DFT results

rhombohedral LaMgAu4Al2 (R-3m); DFT-r2SCAN; average Bader charge of La 1.68 e; average Bader charge of Mg 1.63 e; average Bader charge of Au -1.59 e; average Bader charge of Al 1.53 e
GdIrSi3 (I4mm); DFT-r2SCAN; average Bader charge of Gd 1.64 e; average Bader charge of Ir -2.60 e; average Bader charge of Si 0.32 e
hexagonal La2Rh7 (P63/mmc); DFT-r2SCAN; average Bader charge of La 1.51 e; average Bader charge of Rh -0.43 e
triclinic Cu2NiIrO6 (P1); r²SCAN+U; average Bader charge of Cu 1.26 e; average Bader charge of Ni 1.40 e; average Bader charge of Ir 2.19 e; average Bader charge of O -1.02 e
triclinic Na2BaCuF8 (P-1); DFT-r2SCAN; average Bader charge of Na 0.91 e; average Bader charge of Ba 1.76 e; average Bader charge of Cu 1.72 e; average Bader charge of F -0.66 e
hexagonal Y3Pd3Ag2 (P63/mcm); DFT-r2SCAN; average Bader charge of Y 1.62 e; average Bader charge of Pd -1.43 e; average Bader charge of Ag -0.29 e
monoclinic Bi(TeO3)I (P21/c); r²SCAN+rVV10; average Bader charge of Bi 1.92 e; average Bader charge of Te 2.33 e; average Bader charge of I -0.54 e; average Bader charge of O -1.24 e
orthorhombic Sr2InAl (Amm2); DFT-r2SCAN; average Bader charge of Sr 1.30 e; average Bader charge of In -1.57 e; average Bader charge of Al -1.03 e